First-principles data

crystal; space group; method; result
Hf8RaC2N8; #10; r2SCAN; "cell volume V 265.6 Å³; number of atoms in the cell 19"
BiMnLiO; #51; MACE-MPA-0 (machine-learned potential); cell volume V (Z = 2) 149.1 Å³
AlIn3As4; #160; PET-OMAD-S (machine-learned potential); "cell volume V (hexagonal axes) 644.6 Å³; number of formula units Z 3; volume per atom 26.86 Å³"
SnSi3Ge4; #156; PET-MAD-S 1.6 (machine-learned potential); "cell volume V 185.6 Å³; number of atoms in the cell 8"
AlAuAg; #65; PBEsol; "cell volume V 192.1 Å³; number of formula units Z 4"
Nb3Ti3CN5; #156; PBEsol; cell volume V (12 atoms) 120.1 Å³
TeSe; #139; r2SCAN+rVV10; "cell volume V 217.8 Å³; number of atoms in the cell 8"
Mg3Gd2Si3O12; #142; r2SCAN; "cell volume V 1734 Å³; number of atoms in the cell 160"
KOH·H2O; #25; r2SCAN+rVV10; "cell volume V 66.54 Å³; number of atoms in the cell 6"
ZrHfO4; #166; PBEsol; cell volume V (hexagonal axes, 18 atoms) 193.2 Å³
OsSe2; #58; r2SCAN; cell volume V (Z = 2) 111.5 Å³
NaFe3Pd2O9; R-3c; r2SCAN+U; "cell volume V (hexagonal axes) 989.1 Å³; number of atoms in the cell 90"
ZnV2N; #63; PBEsol; "cell volume V 176.3 Å³; number of atoms in the cell 16; volume per atom 11.02 Å³"
In2NBi; #156; r2SCAN; "cell volume V (Z = 2) 192.5 Å³; volume per atom 24.06 Å³"
Sc6As4TeS; C2/m; HSE12s; "cell volume V 496.1 Å³; number of formula units Z 2; volume per atom 20.67 Å³"
Sn2HfSrO6; #216; HSE06; "cell volume V 545.1 Å³; number of formula units Z 4; volume per atom 13.63 Å³"
AlIn2ScO6; #187; MACE-MPA-0 (machine-learned potential); "cell volume V 122.7 Å³; number of formula units Z 1"
VK3Te4; #217; r2SCAN+D3(BJ)-ATM; "cell volume V (Z = 2) 589.2 Å³; volume per atom 36.83 Å³"
IrSrLiH6; #216; AM05+SOC; "cell volume V 384.9 Å³; number of atoms in the cell 36; volume per atom 10.69 Å³"
La2GeBr2; #12; PBEsol+D3; cell volume V (Z = 2) 312.6 Å³
AlHBrI; #164; r2SCAN+D3(BJ); "cell volume V 161.3 Å³; number of formula units Z 2"
Sr5Fe5O14; Pmmm; r2SCAN; cell volume V (Z = 2) 569.3 Å³
In2TeSe; #160; r2SCAN; "cell volume V (hexagonal axes) 409.0 Å³; number of formula units Z 3"
zinc-blende CdS; F-43m; PBEsol; "cell volume V 197.6 Å³; number of atoms in the cell 8"